r2SCAN predicts that Nb₄N₅ (space group No. 87) (absolute temperature 600 K) (remark: metallic, and in good metals electrons carry most of the heat; by r2SCAN, their part is 6.7 W/(m K) at 300 K; the lattice part leaves out scattering by electrons, so may be too high) has a κL along a in a single 100 nm grain of 4.0 W/(m·K), a lattice contribution to the thermal conductivity along b within one grain of size 100 nm of 4.0 W/(m·K) and a κL along c in a single 100 nm grain of 6.1 W/(m·K).
r2SCAN+rVV10 with HSE06 band edges gives the C vacancy in C₁₄H₆K₂O₁₈Tb₂ (space group No. 2) (2i, frac. coords. 0.47 0.66 0.96, atomic μ fixed by the host's decomposition phases) (remark: further charges may be stable) a defect formation energy at mid-gap of 1.54 eV.
rVV10 gives NiTa₂Cl₁₂ (space group No. 2) a highest spin magnetic moment among all atomic sites of 1.473 Bohr magnetons.
r2SCAN gives Zr₉Mo₄P (space group No. 194) a CIELAB lightness L* of 81, an a* value of -1, a CIE 1976 b* coordinate of 2 and a C* value in CIELAB color space of 2.
r2SCAN with HSE06 band edges gives the O vacancy in bismuth selenite (space group No. 14) (at (0.06, 0.05, 0.43) on a 4e lattice site) (remark: further charges may be stable) a (2+/+) CTL above the VBM of 1.34 eV, a (2+/+) CTL below the CBM of 3.44 eV, a (+/0) CTL above the VBM of 2.18 eV and a (+/0) CTL below the CBM of 2.60 eV.
r2SCAN+rVV10 predicts that Ba₈AuN₂ (space group No. 15) has a theoretical energy gap of 0.00 eV.
r2SCAN predicts that La₂Ga₃Al (space group No. 69) has a plasma energy ħω_p of 3.45 eV, an rms electron group velocity at EF of 4.80 ×10⁵ m/s, a λ × ρ0 of 20.7 ×10⁻¹⁶ Ω m², a min. plasma freq. of 2.96 eV, a plasma frequency along the direction where it is highest of 3.73 eV and a ρ0λ along the best axis of 17.9 ×10⁻¹⁶ Ω m².
r2SCAN gives Na₂Cr₂PaS₆ (space group No. 12) a plasma energy ħω_p of 0.84 eV, an rms electron group velocity at EF of 1.22 ×10⁵ m/s, a λ × ρ0 of 98.5 ×10⁻¹⁶ Ω m², a min. plasma freq. of 0.22 eV, a plasma frequency along the direction where it is highest of 1.20 eV and a ρ0λ along the best axis of 52.5 ×10⁻¹⁶ Ω m².
PBEsol+SOC gives Heusler TiCu₂In a ΔEf of -0.15 eV per atom.
r2SCAN gives an isolated Al impurity in B1 hafnium mononitride (remark: it replaces Hf) a dissolution enthalpy under solute-saturated conditions of 1.50 eV and a misfit volume ΔV of -5.1 Å³ per solute atom.
HSEsol predicts that Sr₁₆HgZn₇P₁₆ (space group No. 1) has a ΔEf of -1.05 eV per atom.
r2SCAN+rVV10 predicts that C₄H₂O₄N₂ (space group No. 14) has an elastic constant C46 of 5.5 GPa.
r2SCAN+SOC predicts that RbK₂Rh₃F₁₂ (space group No. 166) has a spin-orbit-induced spin splitting in the valence band of 0.00 meV, a coefficient α of the SOC-induced valence-band spin splitting of 0.00 eV Å, a spin splitting of the conduction band of 0.00 meV and a conduction band spin splitting parameter αc of 0.00 eV Å.
r2SCAN gives BaLaZnNbO₆ (space group No. 1) a frequency of the most intense Raman mode of 752 cm^-1, a percent area of the most intense Raman band of 20, a scattering efficiency of the strongest Raman-active phonon of 210 ×10⁻⁹ per cm per sr, a Raman scattering efficiency dS/dΩ summed over all modes of 1100 ×10⁻⁹ per cm per sr and an average electronic contribution to the dielectric constant of 4.82.
r2SCAN gives KTe3O6F (space group R-3) a ΔEf of -1.42 eV per atom.
r2SCAN predicts that ScPd₅As (space group No. 123) has a superconducting Tc (mu* = 0.10) of 0.00 K and a superconducting Tc (mu* = 0.16) of 0.00 K.
r2SCAN+U predicts that Cs₃WF₇ (space group No. 127) has an electron occupation of the 5p subshell per cesium atom of 6.0, a band center ε_5p − E_VBM of occupied Cs states of -7.37 eV, an electron occupation of the 5d subshell per tungsten atom of 3.3, a band center ε_5d − E_VBM of occupied W states of -3.95 eV, an electron occupation of the 2p subshell per fluorine atom of 5.7 and a band center ε_2p − E_VBM of occupied F states of -4.53 eV.
r2SCAN+SOC gives Li₄Sr₃Sb₄ (space group No. 71) (remark: The undoped crystal's own electrons and holes change the coefficient by 10 μV/K or more up to 10²⁰ per cm³ at 300 K, up to 10²¹ at 600 K and up to 10²¹ at 900 K, and the second set's often at heavier doping and lower temperature too. Those values, of which some even have their sign reversed, hang on the overlap, and on giving electrons and holes the same relaxation time. r2SCAN can close a real gap. HSE06 gives these bands no gap) a 300 K conductivity-to-relaxation-time ratio (undoped) of 28 ×10¹⁸ per Ω m s, a 600 K conductivity-to-relaxation-time ratio (undoped) of 30 ×10¹⁸ per Ω m s and a 900 K conductivity-to-relaxation-time ratio (undoped) of 34 ×10¹⁸ per Ω m s.
PET-OMat-S (machine-learned potential) gives Cu₄Ni₂Sn₃Sb₃ (space group No. 155) (under biaxial strain of +1% in the (11-20) plane) a lowest optical-branch frequency at the BZ center (negative for an imaginary mode) of 63.21 cm^-1.
r2SCAN+rVV10 gives Ga2Se2Te (space group R-3m) (on the lattice of Sb2Se2Te) an average nearest-neighbor distance ⟨dNN⟩ of 2.712 angstrom and a mean distance d_avg of the 6 nearest atoms from the Ga site of 2.846 angstrom.
PBEsol gives Hf2Pt2Co2ZnGa (space group P-4m2) (at 1.5 GPa) a magnetization M of 0.27 Bohr magnetons per atom.
r2SCAN+rVV10 predicts that Pd₂VTe₃ (space group No. 11) has a ΔEf of -0.35 eV per atom.
r2SCAN+rVV10 predicts that Ag(111) on Sn-ended CaSnO3(010) (orthorhombic perovskite structure) (remark: this method failed a lab check: a work of adhesion's change between two substrates) has a work of separation of 1.23 J m⁻², a work of adhesion (capped at twice the metal surface energy) of 1.23 J m⁻² and a contact angle (CA) of 90.4 degrees.
r2SCAN+rVV10 predicts that barium orthothiophosphate (space group No. 14) has a theoretical smallest direct gap of 2.52 eV.
r2SCAN gives Fe₄Al₃Si (space group No. 123) a bare conduction-electron plasma energy Ep of 2.87 eV, a lowest of the three principal unscreened plasma energies of 1.80 eV, a lowest-energy plasmon of 20.24 eV, an absorptance averaged over the solar spectrum in the opaque limit of 47 %, a daylight transmission at 10 nm thickness of 29 % and a spectral width of the hyperbolic regime of 0.00 eV.
r2SCAN+U predicts that MnRhO4 (space group Cmmm) has an interband ε2 at 3 eV of 9.2 and an interband ε2 at 5 eV of 8.0.
r2SCAN+rVV10 shifted to the HSE06 gap predicts that SrCaPo2 (space group R-3m) has a theoretical optical absorption onset relative to Eg of 0.35 eV, an absorption threshold for vertical transitions at α = 10 μm⁻¹ of 2.89 eV, an α_dir(589 nm) of 0.00 per μm and an ideal PCE at 0.5 μm absorber thickness (direct transitions only) of 10.7 %.
r2SCAN+rVV10 predicts that AgSb₃Te₄ (space group No. 139) has a closest Ag–Te contact distance of 3.00 angstrom and a closest Sb–Te contact distance of 3.05 angstrom.
r2SCAN gives a neutral native Cu interstitial in MoCu₃Te₄ (space group No. 215) (32-atom supercell, referenced to the pure elements) a formation enthalpy of 0.82 eV.
r2SCAN gives TiTa₂Nb₃ (space group No. 12) a density of states at the Fermi energy of 1.49 per eV per atom.
r2SCAN+rVV10 predicts that the (111) surface of rock-salt americium antimonide (half a layer of Sb termination above Am) has a sphere-integrated magnetic moment of the topmost americium atoms of 6.38 Bohr magnetons.
r2SCAN predicts that BaAgF₄ (space group No. 140) has an effective mass of electrons of 33.00 m_e.